DFT results

Cd2P3Cl [C2/c, #15], holes by r2SCAN with spin–orbit coupling → thermopower S with 1e+18 carriers/cm³ at 600 K 589 μV K⁻¹, thermopower S with 1e+19 carriers/cm³ at 600 K 392 μV K⁻¹, thermopower S with 1e+20 carriers/cm³ at 600 K 209 μV K⁻¹, thermopower S with 1e+21 carriers/cm³ at 600 K 84 μV K⁻¹
BaTiO3 [Amm2, #38], Ta(Ti) center by HSE (remark: further charges may be stable; By its imaginary polar vibration the perfect crystal would distort at 0 K, and these numbers are for the undistorted form) → zero-phonon line energy E_ZPL for capture of a hole by the defect with charge 0 3.45 eV, Franck–Condon relaxation energy on hole trapping by the 0 charge state 0.84 eV, average phonon energy ⟨ħω⟩ for hole trapping at a defect of charge 0 81 meV, Huang–Rhys factor (lower bound) for hole capture in the 0 charge state 10.5, classical hole capture barrier (q = 0) 2.01 eV, free-to-bound emission peak (radiative hole capture, initial q = 0) 2.61 eV
HfTe3 [P2_1/m, #11], Hf 4f core level, reference: hafnium, in space group 194 by r²SCAN → core-electron binding energy (CEBE) measured from the Fermi level 15.13 eV, core-level binding energy shift 0.93 eV, initial-state BE shift 0.78 eV, final-state contribution to the CLS 0.14 eV
Cs2Ti9Pb5Bi6 [Fmmm, #69] by r2SCAN+rVV10 → atomic volume 26.9 Å3/atom
YBiSe3 [P2_1/m, #11] by r2SCAN with spin–orbit coupling (remark: The undoped crystal's own electrons and holes change the coefficient by 10 μV/K or more up to 10¹⁸ per cm³ at 900 K, and the second set's often at heavier doping and lower temperature too. Those values hang on the gap, and on giving electrons and holes the same relaxation time. r2SCAN usually makes a gap too narrow. HSE06 gives these bands a gap of 1.04 eV) → intrinsic thermopower along the most conductive direction at 600 K 77 μV K⁻¹, intrinsic thermopower along the most conductive direction at 900 K -297 μV K⁻¹, Seebeck coeff. (intrinsic, 2nd most conductive direction, 600 K) -412 μV K⁻¹, Seebeck coefficient α without doping (third most conductive axis, T = 600 K) 281 μV K⁻¹, Seebeck coefficient α without doping (third most conductive axis, T = 900 K) 308 μV K⁻¹
ZrGe on O-terminated diamond (001) by r²SCAN → interfacial energy -5.62 J m⁻²
CuP3O8 [C2/m, #12] by HSE → theoretical bandgap 4.14 eV
Cu2MoSe4 [I-42m, #121], sheet, 1-layer-thick film by HSE06+BSE → binding energy of the first direct exciton 1.065 eV, excitation energy of the lowest-lying bright excitonic state 1.475 eV
CaLaCoNbO6 [Pc] by r2SCAN+U → √⟨u_a²⟩ of O at 298 K 0.084 angstrom, √⟨u_b²⟩ of O at 298 K 0.086 angstrom, 298 K rms displacement ⟨u_c²⟩^(1/2) of oxygen atoms 0.085 angstrom
Na2AgScF6 [R3] by r2SCAN shifted to the HSE06 gap → zero-frequency electronic refractive index 1.47, ε_∞ 2.16, optical constant n at 589 nm 1.48, Δn(λ → ∞) 0.002, birefringence at 589 nm 0.002, V-number 66
Nb2Zn3Ga3 [Pmmm, #47] by r²SCAN → compression modulus 138 GPa
TeO2 [Pnma] by r2SCAN+rVV10 → m_h* along b 1.3 m₀, a-axis hole effective mass 2.9 m₀, hole effective mass along [001] 7.2 m₀